Crystal  Space group  Theory  Remark  Result  experiment
cubic Na₂Se(111)/hexagonal MoTe₂(0001) junction, coincidence cell 2  -  r²SCAN+rVV10  -  W_sep 0.257 J/m^2; smallest cross-interface atomic separation 3.20 angstrom; dipole-induced potential shift at the interface -0.543 eV  -
rhombohedral Ce₆TaO₁₂  R-3, #148  DFT (r2SCAN)  -  bulk modulus B 148 GPa  -
tetragonal BaAc₂ZnO₅  I4/mcm, #140  DFT (r2SCAN)  -  E_above_hull 0.0 meV per atom; cohesive energy Ec 5.76 eV/atom; ρ 8.25 g/cm^3; ΔHf (incl. SOC) -3.007 eV/atom  -
baryte (BaSO₄)  -  hybrid DFT (HSE06)  of the electrons alone, at long wavelengths  refractive index (RI) 1.62; optical anisotropy Δn 0.0131  refractive index = 1.636 (barite, at 589 nm, single value), size of the birefringence = 0.012 (barite, at 589 nm, approximate value)
MnRuPdAl  F-43m  RPA@PBEsol  not the ground state; doubtful: it includes the strain energy of another functional's geometry  E_form -0.52 eV/atom  -
monoclinic Ba₂PdAs  P2₁/m, #11  DFT (r2SCAN)  -  E_form -0.93 eV/atom  -
hexagonal Y₂NiSb₂  P6₃/mmc, #194  DFT (r2SCAN)  -  R at λ = 450 nm 41 %; R at λ = 550 nm 41 %; R at λ = 633 nm 44 %; R at λ = 650 nm 43 %  -
MgPd2  Pnma  DFT (r2SCAN)  -  single-crystal elastic constant C11 221 GPa; single-crystal elastic constant C12 104 GPa; single-crystal elastic constant C13 58.0 GPa; single-crystal elastic constant C22 172 GPa; single-crystal elastic constant C23 123 GPa; single-crystal elastic constant C33 191 GPa  -